According to r²SCAN+rVV10, neutral V<sub>Sn</sub> in HfSnS<sub>3</sub> in Pnma, no. 62 (Sn-rich) has a net moment change of 0.0 Bohr magnetons.
At the r²SCAN+U level, neutral V<sub>La</sub> in perovskite LaTiO<sub>3</sub> in Pnma, no. 62 (La-rich) shows a net moment change of 1 Bohr magnetons.
According to r2SCAN, neutral V<sub>Zn</sub> in ordered Cd<sub>0.5</sub>Zn<sub>0.5</sub>S in Pmc2<sub>1</sub>, no. 26 (Zn-rich) has a net moment change of 0.0 Bohr magnetons.
According to r²SCAN+U, neutral V<sub>O</sub> in NiRh<sub>2</sub>O<sub>4</sub> in I4<sub>1</sub>md, no. 109 (8b site (0, 0.27, 0.86), under O-rich conditions) (remark: Another defect let the crystal relax to a form that is 4 meV per atom lower, so the crystal is unstable at 0 K, and these numbers are for the undistorted form) has a net moment change of 0.0 Bohr magnetons.
According to r²SCAN+rVV10, neutral V<sub>Ge</sub> in ordered GeSe<sub>0.75</sub>S<sub>0.25</sub> in P-1, no. 2 (Ge-rich chemical potentials, position 2i, (x, y, z) = (0.24, 0.87, 0.38)) has a net moment change of 0.0 Bohr magnetons.